DFT results

When Ca2 I1 Na1 O6 (R-3) is calculated with DFT-r2SCAN, the cell volume V (hexagonal axes, Z = 3) is 385.2 Å³ and the volume per atom is 12.84 Å³.